| Compound | Symmetry | Case | Functional | Electronic specific heat coefficient [mJ/(mol K²)] |
|---|---|---|---|---|
| Sc3CoAl3Ge2 | No. 189 | +0.5% biaxial strain in the (10-10) plane | PBEsol+DMFT | 7.614 |